First-principles data

compound & space group & method & conventional cell volume [Å³] & number of atoms in the cell & volume per atom [Å³] \\
\hline
BaAlGeH & P3m1 & r²SCAN & 86.64 & 4 & 21.66 \\